Calculated properties

| compound | space group | case | experiment | method | result |
|---|---|---|---|---|---|
| potassium tetrafluorocuprate(II) (K2CuF4) | Cmce, No. 64 | - | K2CuF4 (phase not stated): density = 3.29 g/cm³ | DFT-r2SCAN | crystal density 3.35 g/cc; cohesive energy per atom 3.86 eV per atom |
| Hg2ZnTe3 | - | thin film exposing the (010) face, slab thickness ca. 13 Å, Miller indices {110} in the underlying cubic lattice, Se substitution at the outermost Te positions | - | r²SCAN+D3(BJ)-ATM | conduction band minimum below the vacuum level 4.5 eV |